Within r2SCAN+rVV10, Na2Cd(SO4)2 (sodium cadmium sulfate) (C2/c, No. 15) is found to have a unit cell volume (52 atoms) of 630.8 Å³.
Within DFT (r2SCAN), Cs2Li3Br5 (C2/m) is found to have a unit cell volume (20 atoms) of 629.1 Å³ and a volume per atom of 31.45 Å³.
Within PBE+U, K2V2OF10 (P2/c) is found to have a unit cell volume (Z = 2) of 500.4 Å³.
Within DFT (r2SCAN), Cu24Ge7Te (Imm2) is found to have a unit cell volume (Z = 2) of 813.4 Å³.
Within SevenNet-l3i5 (machine-learned potential), Al3As2PO12 (C2, No. 5) is found to have a unit cell volume (36 atoms) of 513.4 Å³ and a volume per atom of 14.26 Å³.
Within HSEsol, NiCrP (P-62m, No. 189) is found to have a unit cell volume of 105.6 Å³, a number of atoms in the cell of 9 and a volume per atom of 11.74 Å³.
ZrO2 (zirconium(IV) oxide) (P42/nmc, No. 137) was studied in rigid-ion Morse (force field) (remark: doubtful), where its unit cell volume (6 atoms) equals 66.03 Å³.
Pd7TiI (P-1, No. 2) was studied in r2SCAN+rVV10, where its unit cell volume equals 614.9 Å³, its number of formula units Z equals 4 and its volume per atom equals 17.08 Å³.
Within r2SCAN+U, FeLu2O5 (C2/c, No. 15) is found to have a unit cell volume (Z = 4) of 380.5 Å³ and a volume per atom of 11.89 Å³.
Pb2Ni3S2 (R-3m, No. 166) was studied in AM05, where its unit cell volume (hexagonal axes, Z = 3) equals 361.6 Å³ and its volume per atom equals 17.22 Å³.
URbF5 (P21/c, No. 14) was studied in r2SCAN+U, where its unit cell volume equals 917.8 Å³ and its number of atoms in the cell equals 56.
Y7Na2 (P-3m1, No. 164) was studied in r2SCAN+rVV10, where its unit cell volume equals 304.9 Å³ and its number of formula units Z equals 1.
MgCoTi2O6 (R3) was studied in rigid-ion Morse (force field), where its unit cell volume (hexagonal axes, Z = 3) equals 317.5 Å³ and its volume per atom equals 10.58 Å³.
Hf3NaS6 (C2/m, No. 12) was studied in r2SCAN+rVV10, where its unit cell volume (20 atoms) equals 453.4 Å³ and its volume per atom equals 22.67 Å³.
BaPd3Al5 (Cmcm) was studied in DFT (r2SCAN), where its unit cell volume (36 atoms) equals 698.4 Å³.
Zn3GeO4 (P1, No. 1) was studied in DFT (r2SCAN), where its unit cell volume (8 atoms) equals 112.2 Å³.